Computed values

1. cubic BAs (space group F-43m), silicon–arsenic complex (Si_B–As_B): r2SCAN minimum computed energy of the pair at 4.78 Å relative to the pair at its shortest separation (total charge +3) -0.25 eV
2. monoclinic BiBO3 (space group P21/c), absolute temperature 300 K: r2SCAN lattice thermal conductivity along the a axis 2.1 W/(m·K), κ_lat (b axis) 2.1 W/(m·K), LTC along the c-axis 2.3 W/(m·K)
3. Zn2Si2PSb3 (space group C2): LAK (remark: doubtful: it includes the strain energy of another functional's geometry) heat of formation -0.09 eV per atom
4. N2H9InP2O8 (space group Fdd2): r2SCAN EFG Vzz (N) -0.81 ×10²¹ V/m², asymmetry parameter of the electric field gradient at N 0.44, abs(CQ) for N 0.400 MHz, highest-frequency N NQR line 0.345 MHz, EFG Vzz (In) 4.21 ×10²¹ V/m², asymmetry parameter of the electric field gradient at In 0.01
5. amorphous CaZrO3 on 4H-SiC: r²SCAN with hybrid band edges (remark: a learned potential made the glass) valence band discontinuity (barrier for holes) 2.539 eV
6. triclinic tantalum niobium molybdenum sulfide (Ta2NbMo2S10) (space group P1): r²SCAN+D3(BJ) density of states within about 0.4 eV of the Fermi energy 0.384 states/eV per atom
7. orthorhombic intermetallic MnNi6Al5 (space group Cmmm): r2SCAN Mn-3d N(EF) per eV per Mn atom 0.29, Ni-3d N(EF) per eV per Ni atom 0.50, Al-3p N(EF) per eV per Al atom 0.24
8. monoclinic ordered Zr1.5Ti0.5PTe2 (space group Pm): rVV10 lowest zone-center optical phonon frequency (negative if imaginary) 68.99 1/cm